{"formula": "Lu₂CCl₂", "sg": "No. 166", "xc": "DFT (r2SCAN)", "electron effective mass [m_e]": 0.49}
{"formula": "MgTe", "sg": "F-43m", "case": "Zn on Mg's site, in the growth that favours it most", "xc": "r2SCAN+rVV10 with HSE06 band edges", "formation energy with Fermi level at valence band top (charge +2) [eV]": 0.66, "formation energy with Fermi level at valence band top (charge +1) [eV]": 0.10, "formation energy with Fermi level at valence band top (charge 0) [eV]": 0.15, "formation energy with Fermi level at valence band top (charge -1) [eV]": 3.97, "formation energy with Fermi level at valence band top (charge -2) [eV]": 6.95}
{"formula": "SnBiNaS₃", "sg": "No. 11", "xc": "r2SCAN+rVV10", "volume [Å³/atom]": 25.1}
{"formula": "NiSb₂ (101)/TeO₃ (12-32)", "xc": "r2SCAN+rVV10", "shortest distance across [Å]": 1.93, "interface dipole [eV]": -1.39}
{"formula": "Ga₄GeSb₂Te", "sg": "No. 121", "xc": "hybrid DFT (HSE06)", "lattice thermal conductivity in its best direction at 300 K by the Boltzmann equation in HSE06 [W/(m K)]": 13.48, "rise in the lattice thermal conductivity in HSE06 at 300 K with one isotope of each element [%]": 2.19}
{"formula": "SrN₂O₆ (110) on Li₃Sb (110)", "xc": "r2SCAN+rVV10 with HSE06 band edges", "valence offset (film less substrate) [eV]": -5.17, "conduction offset (film less substrate) [eV]": -0.42}
{"formula": "Zr₄HfSe₁₀", "sg": "No. 12", "case": "atomically thin sheet, 1 layer", "xc": "PET-OMat-S+D3(BJ) (machine-learned potential)", "cleavage energy [J/m2]": 0.44}
{"formula": "AlZnLa₃Se₇", "sg": "No. 173", "xc": "r2SCAN+rVV10", "hole mass (in the ab plane) [m_e]": 1.7, "hole mass (along c) [m_e]": 0.57}